{"compound": "GeSi2", "space_group": "Imm2", "method": "GGA-PBE", "unit cell volume (12 atoms) [Å³]": 258.5}
{"compound": "CuPd5", "space_group": "P4/mmm", "method": "SevenNet-l3i5 (machine-learned potential)", "unit-cell volume [Å³]": 88.90, "number of atoms in the cell": 6}
{"compound": "MnAl2O4 spinel", "space_group": "Fd-3m", "method": "rigid-ion Morse (force field)", "conventional cell volume (Z = 8) [Å³]": 547.7, "volume per atom [Å³]": 9.781}
{"compound": "Mg3Au8", "space_group": "C2/m", "method": "AM05", "cell volume V (Z = 2) [Å³]": 376.9, "volume per atom [Å³]": 17.13}